Hf2Sc13 (space group P-1, triclinic) by r2SCAN → unit cell volume (Z = 1) 360.9 Å³
Al6Cu5Ni (space group Cmmm, orthorhombic) by MACE-MPA-0 (machine-learned potential) → unit cell volume 310.0 Å³, number of atoms in the cell 24
AlIn4N5 (space group I-4m2, tetragonal) by r2SCAN → volume of the conventional unit cell 292.0 Å³, number of formula units Z 2
ZnNi2V (space group P4/mmm, tetragonal) by r2SCAN → volume of the conventional unit cell 46.31 Å³, number of atoms in the cell 4